DFT results

According to Boltzmann transport at a constant relaxation time (r2SCAN's bands fitted to HSE06's, with spin-orbit coupling), lithium hydride (space group P42/mnm, #136) (temperature: 600, bands: hse06, doping: 20) has a S (p-type, 10²⁰ cm⁻³, 600 K, constant τ) of 316 uV/K, a hole m*_cond at p = 10²⁰ cm⁻³ and 600 K of 1.65 m_0, a p-type N_v*K* at 600 K and a carrier density of 10²⁰ cm⁻³ of 2.1, a p-type PF_max (600 K, τ = 10 fs) of 36.3 μW/(cm K²), a best-axis power factor S²σ at optimal hole doping at 600 K for a relaxation time of 10 fs of 42.7 μW/(cm K²) and a p-type PF_best/PF_worst at 600 K and the optimal doping for the best axis of 1.8.